First-principles data

Task: estimate the r²SCAN result for MnAl2 (P4/mmm).
Answer: unit-cell volume (Z = 1) 48.98 Å³

Q: What does SevenNet-l3i5 (machine-learned potential) give for F₃HgSr (R3c, no. 161)?
A: The unit-cell volume (hexagonal axes) is 588.0 Å³ and the number of atoms in the cell is 30.

Q: What does GGA-PBEsol give for hexagonal close-packed Tc?
A: The unit-cell volume is 27.97 Å³ and the number of atoms in the cell is 2.

Q: What does Vashishta (force field) give for InP (P4₂/mnm, no. 136)?
A: The unit-cell volume (Z = 4) is 220.5 Å³ and the volume per atom is 27.56 Å³.